Q: What does DFT-r2SCAN give for BaCu2S2 (Pnma)?
A: The static bulk modulus is 73 GPa, the bulk modulus at 0 K is 71 GPa, the bulk modulus at 300 K is 66 GPa, the heat capacity at constant pressure at 300 K is 124.0 J/(mol K) and the specific heat at 300 K is 0.377 J/(g K).

Q: What does DFT-r2SCAN give for Bi2(SO4)3 (bismuth sulfate) (C2/c, no. 15)?
A: The static bulk modulus is 38 GPa, the heat capacity at constant pressure at 300 K is 284 J/(mol K) and the specific heat at 300 K is 0.401 J/(g K).

Task: estimate the r2SCAN+rVV10 result for B1 lead telluride (PbTe).
Answer: static bulk modulus 45 GPa, bulk modulus at 0 K 44 GPa, bulk modulus at 300 K 42 GPa, heat capacity at constant pressure at 300 K 51.4 J/(mol K) and specific heat at 300 K 0.153 J/(g K)
Experimentally, it has a bulk modulus of 41.1 GPa (NaCl type, single crystal, 298 K, ultrasonic) and a heat capacity of 50.5 J/(mol K) (298 K).

Task: estimate the DFT-r2SCAN result for Ba(BF4)2 (C2/m).
Answer: static bulk modulus 40 GPa, bulk modulus at 0 K 38 GPa, bulk modulus at 300 K 34 GPa, heat capacity at constant pressure at 300 K 198 J/(mol K) and specific heat at 300 K 0.636 J/(g K)